Computed values

Crystal	Space group	System	Theory	Remark	Result
stannite-type Cu2HgGeTe4(101) surface	-	top layer a half-occupied layer of Hg, then Te	r²SCAN+rVV10	-	perpendicular relaxation of the outermost mercury atoms away from the slab's central plane -1.17 Å
Na2PtO3	No. 70	n-type conduction	r²SCAN + SOC	-	Seebeck coefficient at 600 K and a carrier concentration of 1e+18 cm⁻³ -726 μV K⁻¹; Seebeck coefficient at 600 K and a carrier concentration of 1e+19 cm⁻³ -527 μV K⁻¹; Seebeck coefficient at 600 K and a carrier concentration of 1e+20 cm⁻³ -330 μV K⁻¹; Seebeck coefficient at 600 K and a carrier concentration of 1e+21 cm⁻³ -143 μV K⁻¹
Ca3Al8OsO16	No. 1	-	r2SCAN	the magnetic order is undecided	net magnetic moment μ 0.07 μB/atom
Mg2HfZr3N6	P3m1	(10-10) surface	r2SCAN	-	γ_surf 1.74 J/m^2
LaSF	P63/mmc	-	r2SCAN	-	hole effective mass in the ab plane 1.1 m_e; hole effective mass along c 0.34 m_e
CoNi5Rh2	No. 55	-	r2SCAN	-	volume magnetization μ_0M 1.02 T; spin polarisation at the Fermi level -68 %
Y2RhZn	No. 38	-	r2SCAN	-	volume-normalized absorption cross section of a small nanosphere in water (400–700 nm) 20 μm²/μm³; volume-normalized absorption cross section of a small nanosphere in water (700–1350 nm) 5.2 μm²/μm³
LaPdAs	No. 194	-	r²SCAN + SOC	The undoped crystal's own electrons and holes change the coefficient by 10 μV/K or more up to 10²⁰ per cm³ at 300 K, up to 10²⁰ at 600 K and up to 10²⁰ at 900 K, and the second set's often at heavier doping and lower temperature too. Those values, of which some even have their sign reversed, hang on the overlap, and on giving electrons and holes the same relaxation time. r2SCAN can close a real gap. HSE06 gives these bands no gap	σ_a/τ (undoped, 300 K) 34 ×10¹⁸ per Ω m s; σ_a/τ (undoped, 600 K) 39 ×10¹⁸ per Ω m s; σ_a/τ (undoped, 900 K) 48 ×10¹⁸ per Ω m s; relaxation-time-normalized electrical conductivity of the undoped crystal parallel to the c axis at room temperature 6.3 ×10¹⁸ per Ω m s; relaxation-time-normalized electrical conductivity of the undoped crystal parallel to the c axis at 600 K 8.9 ×10¹⁸ per Ω m s; relaxation-time-normalized electrical conductivity of the undoped crystal parallel to the c axis at 900 K 13 ×10¹⁸ per Ω m s
HfAs2S2	R-3m	-	r²SCAN+rVV10	-	volume 24.2 Å³/atom
EuMg2Cu9	No. 194	-	r2SCAN	-	D(E_F) 0.43 per eV per atom
CuPO3F (copper monofluorophosphate)	No. 2	-	r2SCAN	-	net magnetic moment μ 0.00 μB/atom
Ag3Bi3TiS8	No. 166	n-type conduction	r²SCAN + SOC	The undoped crystal's own electrons and holes change the coefficient by 10 μV/K or more up to 10¹⁹ per cm³ at 600 K and up to 10²⁰ at 900 K, and the second set's often at heavier doping and lower temperature too. Those values, of which some even have their sign reversed, hang on the gap, and on giving electrons and holes the same relaxation time. r2SCAN usually makes a gap too narrow. HSE06 gives these bands a gap of 0.89 eV	maximum S²σ/τ at room temperature 40 ×10¹⁰ W/(m K² s); maximum S²σ/τ at 600 K 51 ×10¹⁰ W/(m K² s); maximum S²σ/τ at 900 K 50 ×10¹⁰ W/(m K² s)
In2Ti2O7	C2/m	interstitial Ti, in the growth that favours it most	r²SCAN with HSE06 band edges	-	formation energy (charge +4, Fermi level at VBM) -9.44 eV; formation energy (charge +3, Fermi level at VBM) -6.63 eV; formation energy (charge +2, Fermi level at VBM) -3.18 eV; formation energy (charge 0, Fermi level at VBM) 4.56 eV
hexagonal cadmium telluride	-	-	r²SCAN + SOC	The undoped crystal's own electrons and holes change the coefficient by 10 μV/K or more up to 10¹⁸ per cm³ at 900 K, and the second set's often at heavier doping and lower temperature too. Those values hang on the gap, and on giving electrons and holes the same relaxation time. r2SCAN usually makes a gap too narrow. HSE06 gives these bands a gap of 1.32 eV	undoped Seebeck coefficient at 600 K in the density-of-states scattering model -848 μV K⁻¹; undoped Seebeck coefficient at 900 K in the density-of-states scattering model -564 μV K⁻¹
Y6AuTe3Se2	C2/m	-	r²SCAN+rVV10	-	ħω_p (intraband, unscreened) 2.39 eV; lowest unscreened intraband plasma energy over electric-field directions 2.32 eV; energy of the lowest plasmon mode 15.52 eV; solar absorptance of an opaque sample 58 %; visible light transmittance of a 10 nm film 53 %; spectral width of the indefinite-permittivity range 0.00 eV
KLiZrTe3	No. 11	-	r²SCAN+rVV10	-	absolute value of eQV_zz/h at the lithium nucleus 0.020 MHz; highest-frequency Li NQR line 0.010 MHz; EFG V_zz (Zr) -3.19 ×10²¹ V/m²; asymmetry parameter of the electric field gradient at Zr 0.11; absolute value of eQV_zz/h at the zirconium nucleus 13.6 MHz; highest-frequency Zr NQR line 4.06 MHz